DFT results

Within r2SCAN, Sn2SiC in P3m1, trigonal is found to have a cell volume of 85.76 Å³, a number of atoms in the cell of 4 and a volume per atom of 21.44 Å³.
GaAlBNAs2 in Cm, monoclinic was studied in PET-MAD-S 1.6 (machine-learned potential), where its unit-cell volume equals 379.2 Å³ and its number of formula units Z equals 4.
Mg2PtPd in Cmmm, orthorhombic was studied in PET-MAD-S 1.6 (machine-learned potential), where its cell volume (Z = 2) equals 124.6 Å³.
Within r2SCAN+U, RbAlW2O8 in P-3m1, trigonal is found to have a unit cell volume of 201.5 Å³ and a number of formula units Z of 1.
Hf3Ir2PdZnIn2 in Amm2 was studied in r2SCAN, where its volume of the conventional unit cell equals 323.0 Å³, its number of formula units Z equals 2 and its volume per atom equals 17.94 Å³.
Zr5Ir in Cmmm, orthorhombic was studied in r2SCAN, where its volume of the conventional unit cell (Z = 2) equals 247.1 Å³.
Within PET-MAD-S 1.6 (machine-learned potential), HfSiC2 in R3m, rhombohedral is found to have a volume of the conventional unit cell (hexagonal axes, 12 atoms) of 157.2 Å³.
Within HSE06, ordered Ta1.5Nb0.5Mo in P4/mmm, tetragonal is found to have a cell volume (6 atoms) of 102.1 Å³.
Within r2SCAN+U, Bi2CuO4 in I4cm, tetragonal is found to have a volume of the unit cell of 435.1 Å³ and a number of formula units Z of 4.
BeSi4O9 in P-1, triclinic was studied in HSE06, where its unit-cell volume equals 376.0 Å³ and its number of formula units Z equals 2.
TiAl in Pmma, orthorhombic was studied in TPSS, where its cell volume V (Z = 2) equals 63.54 Å³ and its volume per atom equals 15.89 Å³.
Within HISS, SnSiC2 in Cm, monoclinic is found to have a volume of the unit cell of 311.9 Å³ and a number of formula units Z of 6.
InBr2I in P63/mmc, hexagonal was studied in r2SCAN, where its volume of the unit cell (8 atoms) equals 382.5 Å³.
Within r2SCAN, FrLiCdTeSe in C2221, orthorhombic is found to have a volume of the conventional unit cell (20 atoms) of 653.1 Å³ and a volume per atom of 32.66 Å³.
Within r2SCAN, Al3SiCN3 in Cmc21, orthorhombic is found to have a cell volume (32 atoms) of 333.1 Å³ and a volume per atom of 10.41 Å³.
Pt2NiCuAl5 in P3m1 was studied in PBEsol, where its volume of the conventional unit cell (Z = 1) equals 145.0 Å³.
Within PET-OMAD-S (machine-learned potential), Sr2LaIr6Si6 in Fmmm is found to have a unit-cell volume of 1043 Å³ and a number of formula units Z of 4.
Within rVV10, Mo2TeSe3 in C2/m is found to have a volume of the unit cell (24 atoms) of 546.2 Å³.
Within r2SCAN+rVV10, ZnAs in Pbca, orthorhombic is found to have a unit cell volume of 306.4 Å³ and a number of formula units Z of 8.
Sr6AgInN2 in P-6m2, hexagonal was studied in r2SCAN, where its unit cell volume (10 atoms) equals 306.5 Å³.
Al4Sb3P in P-43m was studied in PBEsol, where its unit cell volume equals 214.8 Å³ and its number of formula units Z equals 1.
K3Mo2OBr10 in I4/mmm, tetragonal was studied in PBE, where its unit cell volume (Z = 2) equals 1056 Å³.
K2InGaSn4 in I-42d, tetragonal was studied in r2SCAN, where its unit cell volume equals 981.1 Å³ and its number of formula units Z equals 4.
orthorhombic NaOH was studied in r2SCAN+D4, where its volume of the unit cell (Z = 4) equals 122.3 Å³ and its volume per atom equals 10.19 Å³.
GeBiSb3Te7 in P3m1, trigonal was studied in LDA, where its conventional cell volume (Z = 1) equals 367.9 Å³ and its volume per atom equals 30.66 Å³.
TaAlSeCl4 in C2, monoclinic was studied in LDA, where its unit-cell volume equals 327.0 Å³ and its number of atoms in the cell equals 14.
C2HgN2Te2 in C2/m was studied in r2SCAN+D3(BJ), where its cell volume V (14 atoms) equals 351.4 Å³.
Within r2SCAN, MgGa2Al in P4/mmm, tetragonal is found to have a unit-cell volume of 69.76 Å³ and a number of formula units Z of 1.
VRh in Cmmm, orthorhombic was studied in r2SCAN, where its volume of the conventional unit cell equals 107.4 Å³ and its number of formula units Z equals 4.
Ni was studied in PBEsol, where its unit cell volume (4 atoms) equals 41.51 Å³.
Within r2SCAN+rVV10, TlAl2PS6 in I4/mcm is found to have a cell volume of 1074 Å³, a number of formula units Z of 4 and a volume per atom of 26.86 Å³.
Within PET-OMat-S (machine-learned potential), 2H-Ag is found to have a unit cell volume (2 atoms) of 35.70 Å³.